DFT results

| Crystal | Symmetry | Method | Calculated bandgap [eV] |
|---|---|---|---|
| BiF6HgLi | P3, trigonal | AM05 | 3.10 |
| SSeTe4Zn6 | Cm, monoclinic | evGW0@PBEsol | 2.12 |
| Sr2GdCu2IrO8 | P4/mmm | DFT-HSE06 | 0.30 |
| orthorhombic SiS2 | Ibam | PBE0 | 4.47 |
| AgMnP2Se6 | C2, monoclinic | DFT-HSE06 | 0.00 |
| F5Hg2K | Immm, orthorhombic | DFT-HSE06 | 3.17 |
| Mg2Ag5Al5 | Pmmm | DFT-r2SCAN | 0.00 |
| As4CoLa2Ni3 | P-4m2, tetragonal | DFT-r2SCAN | 0.00 |
| AgTa4S8 | P63/mmc | DFT-HSE06 | 0.00 |
| Cs2H2O7P2 | C2/c, monoclinic | DFT-HSE06 | 7.06 |
| ScAlO3 perovskite | Pnma | DFT-HSE06 | 6.61 |
| Fe2NiAuN | P4/mmm | DFT-HSE06 | 0.00 |